Rb3Ge2Br5Cl2 [I4/mmm, tetragonal]
functional: r²SCAN+rVV10
valence-band separation Ev1 − Ev2: 0.43 eV

Ag2GeS3 [Cmc2_1, orthorhombic]
functional: r2SCAN meta-GGA
valence-band separation Ev1 − Ev2: 0.15 eV

Zr(NH2)2F2 [C2/m, monoclinic]
functional: r²SCAN+rVV10
valence-band separation Ev1 − Ev2: 1.64 eV

Cs2U2O7 [C2/m]
functional: r2SCAN meta-GGA
valence-band separation Ev1 − Ev2: 0.38 eV

C24H30S2Se4 [P-1, triclinic]
functional: r²SCAN+rVV10
valence-band separation Ev1 − Ev2: 1.16 eV

BaCu2H4 [Cc, monoclinic]
functional: r2SCAN meta-GGA
valence-band separation Ev1 − Ev2: 0.64 eV

C10H6Cl6N2Zn [P-4b2, tetragonal]
functional: r²SCAN+rVV10
valence-band separation Ev1 − Ev2: 0.00 eV

Fr3PtH5 [P4/mbm]
functional: r²SCAN+rVV10
valence-band separation Ev1 − Ev2: 1.07 eV

K2CuNbSe4 [Fddd]
functional: r²SCAN+rVV10
valence-band separation Ev1 − Ev2: 0.00 eV

CsBiO3 [R-3]
functional: r2SCAN meta-GGA
valence-band separation Ev1 − Ev2: 0.00 eV

In6Br5Cl [Immm, orthorhombic]
functional: r²SCAN+rVV10
valence-band separation Ev1 − Ev2: 0.48 eV

KAg2Br3 [Pmmn]
functional: r²SCAN+rVV10
valence-band separation Ev1 − Ev2: 0.00 eV

SmBiW2O9 [Pnma, orthorhombic]
functional: r2SCAN meta-GGA
valence-band separation Ev1 − Ev2: 0.00 eV

Li2BeSiSe4 [I-4, tetragonal]
functional: r2SCAN meta-GGA
valence-band separation Ev1 − Ev2: 0.23 eV

Ba3Y2WO9 [Immm, orthorhombic]
functional: r2SCAN meta-GGA
valence-band separation Ev1 − Ev2: 0.35 eV

VFeBeAl [F-43m]
functional: r2SCAN meta-GGA
valence-band separation Ev1 − Ev2: 0.00 eV

Ca5Sb3F [I4/mcm, tetragonal]
functional: r²SCAN+rVV10
valence-band separation Ev1 − Ev2: 0.00 eV

CsLiSrCl4 [P2_1/m, monoclinic]
functional: r²SCAN+rVV10
valence-band separation Ev1 − Ev2: 0.02 eV

Mg2Te3O8 [C2/c, monoclinic]
functional: r2SCAN meta-GGA
valence-band separation Ev1 − Ev2: 0.12 eV

SrY2F8 [C2/m, monoclinic]
functional: r2SCAN meta-GGA
valence-band separation Ev1 − Ev2: 0.14 eV

C10H17N3O4 [P2_1, monoclinic]
functional: r²SCAN+rVV10
valence-band separation Ev1 − Ev2: 0.00 eV

CaYON [P4/mmm, tetragonal]
functional: r2SCAN meta-GGA
valence-band separation Ev1 − Ev2: 0.00 eV

hexagonal InGaO3
functional: r2SCAN meta-GGA
valence-band separation Ev1 − Ev2: 0.02 eV

cubic KCdF3 [Pm-3m]
functional: r2SCAN meta-GGA
valence-band separation Ev1 − Ev2: 0.00 eV